| Crystal | Symmetry | Functional | Remark | Result |
|---|---|---|---|---|
| Eu1 H4 Mg1 | Cmc21 | r2SCAN and HSE06 | signs depend on the cell's orientation | e15 -0.15 C m⁻²; e24 0.15 C m⁻²; e31 0.40 C m⁻²; e32 -0.13 C m⁻²; e33 -0.62 C m⁻² |
| wurtzite LiBr | P63mc | r2SCAN meta-GGA | signs depend on the cell's orientation | e15 -0.11 C m⁻²; e31 -0.14 C m⁻²; e33 0.29 C m⁻² |
| Ca2 O8 Sn3 | P63mc | r2SCAN meta-GGA | signs depend on the cell's orientation | e15 0.14 C m⁻²; e31 0.42 C m⁻²; e33 -0.35 C m⁻² |
| Zn4MnS5 | P3m1 | r2SCAN and HSE06 | signs depend on the cell's orientation | e15 -0.12 C m⁻²; e22 -0.02 C m⁻²; e31 -0.13 C m⁻²; e33 0.17 C m⁻² |
| Sc2TiVO6 | R3 | r2SCAN+U and HSE06 | signs depend on the cell's orientation | e11 -0.03 C m⁻²; e14 0.22 C m⁻²; e15 0.10 C m⁻²; e22 0.02 C m⁻²; e31 0.29 C m⁻²; e33 1.09 C m⁻² |
| ordered Mg0.5Zn0.5S | Pna21 | r2SCAN meta-GGA | signs depend on the cell's orientation | e15 -0.18 C m⁻²; e24 -0.16 C m⁻²; e31 -0.21 C m⁻²; e32 -0.22 C m⁻²; e33 0.41 C m⁻² |
| SrCaLaBiO6 | Pc | r2SCAN meta-GGA | signs depend on the cell's orientation | e11 0.26 C m⁻²; e12 0.11 C m⁻²; e13 -0.05 C m⁻²; e15 0.11 C m⁻²; e24 -0.17 C m⁻²; e26 -0.01 C m⁻² |
| Cd1 Cu2 S1 Se3 Si1 | Cm | r2SCAN meta-GGA | signs depend on the cell's orientation | e31 -0.05 C m⁻²; e32 0.15 C m⁻²; e33 0.07 C m⁻²; e35 0.01 C m⁻² |
| Au2 Ba1 Ge1 S2 Se2 | C2 | r2SCAN+rVV10 and r2SCAN | signs depend on the cell's orientation | e14 -0.22 C m⁻²; e16 0.10 C m⁻²; e21 0.11 C m⁻²; e22 -0.01 C m⁻²; e23 -0.02 C m⁻²; e25 0.01 C m⁻² |
| Se8 V3 W1 | Cm | r2SCAN+U+rVV10 and PBEsol+U | signs depend on the cell's orientation | e11 0.11 C m⁻²; e12 -0.01 C m⁻²; e13 -0.12 C m⁻²; e15 0.03 C m⁻²; e24 -0.58 C m⁻²; e26 0.14 C m⁻² |
| 4H-zinc(II) selenide | - | r2SCAN meta-GGA | signs depend on the cell's orientation | e15 -0.02 C m⁻²; e31 -0.03 C m⁻²; e33 0.01 C m⁻² |
| Bi1 Ga1 Hf2 Pd2 | I-42d | r2SCAN meta-GGA | signs depend on the cell's orientation | e14 -0.24 C m⁻²; e36 -0.14 C m⁻² |